formula	space group	method	result
MnVF5·2H2O	Imma	r²SCAN+U	Mn-projected mean phonon frequency 190 cm-1; V-projected mean phonon frequency 327 cm-1; O-projected mean phonon frequency 380 cm-1; H-projected mean phonon frequency 1673 cm-1; F-projected mean phonon frequency 285 cm-1
Ir<sub>5</sub>CrSc<sub>2</sub>B<sub>2</sub>	P4/mbm	DFT (r2SCAN)	average phonon frequency ⟨ω⟩ 241 cm-1; Debye temperature from the mean phonon frequency 462 K; maximum phonon gap 84 cm-1; zero-point energy 44.8 meV atom⁻¹; gravimetric heat capacity at constant volume (298 K) 0.193 J/g·K
MgCuP<sub>2</sub>O<sub>7</sub>	P-1	DFT (r2SCAN)	Cu-projected mean phonon frequency 193 cm-1; Mg-projected mean phonon frequency 312 cm-1; P-projected mean phonon frequency 646 cm-1; O-projected mean phonon frequency 533 cm-1
Er₂CuB₄O₁₀	P2₁/c, #14	DFT (r2SCAN)	Er-projected mean phonon frequency 143 cm-1; Cu-projected mean phonon frequency 218 cm-1; B-projected mean phonon frequency 823 cm-1; O-projected mean phonon frequency 556 cm-1
alpha-Sr<sub>2</sub>GeN<sub>2</sub>	-	DFT (r2SCAN)	average phonon frequency ⟨ω⟩ 251 cm-1; Debye temperature from the mean phonon frequency 482 K; maximum phonon gap 129 cm-1; zero-point energy 46.7 meV atom⁻¹; gravimetric heat capacity at constant volume (298 K) 0.389 J/g·K
Ca<sub>2</sub>GeB<sub>2</sub>O<sub>7</sub>	P-42<sub>1</sub>m	DFT (r2SCAN)	Ca-projected mean phonon frequency 231 cm-1; Ge-projected mean phonon frequency 306 cm-1; B-projected mean phonon frequency 785 cm-1; O-projected mean phonon frequency 516 cm-1
WPdSrO<sub>6</sub>	P312	DFT (r2SCAN)	Sr-projected mean phonon frequency 124 cm-1; Pd-projected mean phonon frequency 257 cm-1; W-projected mean phonon frequency 168 cm-1; O-projected mean phonon frequency 452 cm-1
CdTlBr<sub>3</sub>	Pnma	r²SCAN+rVV10	Tl-projected mean phonon frequency 39 cm-1; Cd-projected mean phonon frequency 94 cm-1; Br-projected mean phonon frequency 97 cm-1
NiHoC<sub>2</sub>	Amm2	DFT (r2SCAN)	Ho-projected mean phonon frequency 118 cm-1; Ni-projected mean phonon frequency 237 cm-1; C-projected mean phonon frequency 603 cm-1
AlNaH<sub>4</sub>	I4<sub>1</sub>/a	DFT (r2SCAN)	Na-projected mean phonon frequency 136 cm-1; Al-projected mean phonon frequency 247 cm-1; H-projected mean phonon frequency 1029 cm-1
CrSrTeO<sub>6</sub>	P-31c	DFT (r2SCAN)	Sr-projected mean phonon frequency 124 cm-1; Cr-projected mean phonon frequency 338 cm-1; Te-projected mean phonon frequency 245 cm-1; O-projected mean phonon frequency 459 cm-1
MoCuO<sub>4</sub>	P-1	DFT (r2SCAN)	Cu-projected mean phonon frequency 204 cm-1; Mo-projected mean phonon frequency 281 cm-1; O-projected mean phonon frequency 454 cm-1
PdCsCl<sub>3</sub>	Ibam	r²SCAN+rVV10	Cs-projected mean phonon frequency 56 cm-1; Pd-projected mean phonon frequency 151 cm-1; Cl-projected mean phonon frequency 178 cm-1
FeB-type HfB	Pnma	DFT (r2SCAN)	Hf-projected mean phonon frequency 146 cm-1; B-projected mean phonon frequency 520 cm-1
RuGaSbO<sub>6</sub>	P4<sub>2</sub>nm	DFT (r2SCAN)	Ga-projected mean phonon frequency 228 cm-1; Ru-projected mean phonon frequency 275 cm-1; Sb-projected mean phonon frequency 235 cm-1; O-projected mean phonon frequency 490 cm-1
MoWTeSeS<sub>2</sub>	P3m1	r²SCAN+rVV10	W-projected mean phonon frequency 157 cm-1; Mo-projected mean phonon frequency 229 cm-1; Te-projected mean phonon frequency 155 cm-1; Se-projected mean phonon frequency 192 cm-1; S-projected mean phonon frequency 312 cm-1
karrooite (Ti<sub>2</sub>MgO<sub>5</sub>)	-	DFT (r2SCAN)	Mg-projected mean phonon frequency 329 cm-1; Ti-projected mean phonon frequency 320 cm-1; O-projected mean phonon frequency 446 cm-1
alpha-Li<sub>2</sub>Te<sub>2</sub>O<sub>5</sub>	-	r²SCAN+rVV10	Li-projected mean phonon frequency 388 cm-1; Te-projected mean phonon frequency 179 cm-1; O-projected mean phonon frequency 411 cm-1
TlAgTe	Pnma	r²SCAN+rVV10	Tl-projected mean phonon frequency 41 cm-1; Ag-projected mean phonon frequency 69 cm-1; Te-projected mean phonon frequency 90 cm-1